r²SCANh predicts that TiGeWO6 (space group Cmmm) has a net moment of 0.00 μB/formula unit.

r²SCAN gives Al2Li2NbRe (space group P4/nmm) a net moment of 0.23 μB/formula unit.

HSE06 predicts that Cd3Cr9S15Te (space group Pm) has a net moment of 28.0 μB/formula unit.

r²SCAN gives MgCo6Si6 (space group P6/mmm) a net moment of 0.00 μB/formula unit.